Calculated properties

HSE gives monoclinic Ba5CmO6 (C2/m, no. 12) a computed E_gap of 0.00 eV.

GGA-PBEsol gives MgPb2S3 (P3m1) a computed E_gap of 1.10 eV.

HSE predicts that orthorhombic GeLu (Cmcm, no. 63) has a computed E_gap of 0.00 eV.

HSE gives BeCd2SSe2 (Imm2) a computed E_gap of 2.04 eV.

r²SCAN gives tetragonal Cu3Ni12V (P4/mmm, no. 123) a computed E_gap of 0.00 eV.

HSE predicts that cubic Nb3Ru (Pm-3n, no. 223) (+1% strain along [111], no Poisson relaxation) has a computed E_gap of 0.00 eV.

HSE gives tetragonal AgAsCuS4 (I-4, no. 82) a computed E_gap of 0.50 eV.

Experiment gives Al2Se3 (defect wurtzite, P63mc) a band gap of 3.1 eV (300 K). HSE gives orthorhombic Al2Se3 (Imm2, no. 44) a computed E_gap of 2.38 eV.